## Sb(SeO$_3$)F (P2$_1$/m)
r²SCAN+rVV10 results
hull distance: 45 meV/atom
atomisation energy per atom: 3.84 eV/atom
theoretical density: 4.56 g/cm3
DFT+SOC formation energy: -1.343 eV/atom

## RbBaCrCl$_6$ (P$\bar{3}$1c)
r²SCAN+U+rVV10 results
hull distance: 99 meV/atom
theoretical density: 2.91 g/cm3